Calculated properties

When monoclinic Ag4SrBa3Te6 (Cm) is calculated with r2SCAN, the V/N is 33 A^3/atom.